SmTlTe2 (R-3m); DFT-PBEsol; unit cell volume (hexagonal axes, Z = 3): 408.5 Å³
rhombohedral TiCrC2 (R-3m); DFT-PBEsol; unit cell volume (hexagonal axes): 107.2 Å³; number of formula units Z: 3; volume per atom: 8.930 Å³
tetragonal Ti6Nb4CoPd (I4/mmm); vdW-DF3-opt2; unit cell volume (Z = 2): 384.7 Å³
Ba2NbSnO6 (P4/mmm); MACE-MPA-0 (machine-learned potential); unit cell volume (Z = 1): 147.7 Å³